AgTe in P63mc by MACE-MPA-0 (machine-learned potential) → unit cell volume (Z = 2) 129.7 Å³
cubic FeCo2Si in #225 by PBEsol → unit cell volume (16 atoms) 172.4 Å³, volume per atom 10.78 Å³
Ti3C2Si in P63/mmc by PBE → unit cell volume 145.0 Å³, number of atoms in the cell 12
WMo2 in Fd-3m by r2SCAN+rVV10 → unit cell volume (Z = 8) 384.6 Å³
orthorhombic TiMoSi4C6 in #25 by MACE-MPA-0 (machine-learned potential) → unit cell volume (Z = 1) 134.9 Å³, volume per atom 11.24 Å³
Co2Ni2AgAl5 in P2/m by r2SCAN → unit cell volume 123.8 Å³, number of formula units Z 1
triclinic zinc thioaluminate (ZnAl2S4) in #1 by r2SCAN → unit cell volume 292.7 Å³, number of formula units Z 2
CuAu-type copper indium sulfide by PBEsol → unit cell volume (Z = 1) 82.73 Å³
trigonal Zr2Cl3 in #164 by r2SCAN+rVV10 → unit cell volume 218.8 Å³, number of atoms in the cell 10
monoclinic Sn2PbSiO8 in #3 by r2SCAN+rVV10 → unit cell volume (12 atoms) 132.7 Å³
monoclinic Ag2Sc2S3Se in #5 by PET-OMAD-S (machine-learned potential) → unit cell volume (16 atoms) 383.7 Å³
monoclinic W4NbMoC6 in #8 by SevenNet-l3i5 (machine-learned potential) → unit cell volume (24 atoms) 256.3 Å³
trigonal Pd3TeSe5 in #156 by LDA → unit cell volume 179.7 Å³, number of formula units Z 1
trigonal Ag2ZnGa2 in #164 by PBEsol → unit cell volume (5 atoms) 87.86 Å³
trigonal ReSTe in #156 by PBE+D3(BJ) → unit cell volume 241.3 Å³, number of atoms in the cell 12, volume per atom 20.11 Å³
tetragonal CoNiPt2 in #123 by r2SCAN → unit cell volume 52.88 Å³, number of formula units Z 1
GeSiC in Imm2 by MACE-MPA-0 (machine-learned potential) → unit cell volume 170.1 Å³, number of atoms in the cell 12
YCu2Te3 in C2/m by PBEsol → unit cell volume (Z = 4) 624.0 Å³, volume per atom 26.00 Å³
monoclinic InGa4YN6 in #8 by PBEsol → unit cell volume 310.9 Å³, number of atoms in the cell 24
tetragonal Sr4Al2C in #141 by SevenNet-l3i5 (machine-learned potential) → unit cell volume (28 atoms) 860.4 Å³, volume per atom 30.73 Å³
rhombohedral MoSbF6 in #148 by PBEsol (remark: doubtful: two programs disagree under PBEsol) → unit cell volume (hexagonal axes) 401.9 Å³, number of atoms in the cell 24, volume per atom 16.74 Å³
rhombohedral Al4N3P in #160 by PET-OMat-S (machine-learned potential) → unit cell volume (hexagonal axes) 302.8 Å³, number of atoms in the cell 24, volume per atom 12.62 Å³
orthorhombic Ti2TaO6Br in #63 by r2SCAN+rVV10 → unit cell volume 548.0 Å³, number of atoms in the cell 40
rhombohedral LuBiO3 in #148 by r2SCANh → unit cell volume (hexagonal axes, 30 atoms) 517.8 Å³
monoclinic TiZr5N6 in #12 by PBE → unit cell volume (Z = 2) 282.4 Å³
FeCoO2 in P4/mmm by MACE-MPA-0 (machine-learned potential) (remark: not the ground state) → unit cell volume (4 atoms) 42.38 Å³, volume per atom 10.59 Å³
AgHgZnInSeS3 in P1 by HSEsol → unit cell volume 188.8 Å³, number of atoms in the cell 8
PbHfSi3O9 in P-6c2 by SevenNet-0 (machine-learned potential) → unit cell volume 395.0 Å³, number of formula units Z 2
rhombohedral CaAl2Bi2 in #166 by r2SCAN → unit cell volume (hexagonal axes, Z = 3) 455.9 Å³, volume per atom 30.40 Å³
Sc4AlInN6 in C2/m by PBEsol → unit cell volume 263.5 Å³, number of atoms in the cell 24
cubic MnZr4S8 in #216 by r2SCAN → unit cell volume 1172 Å³, number of atoms in the cell 52
tetragonal Pt3Cu in #139 by r2SCAN → unit cell volume (8 atoms) 115.6 Å³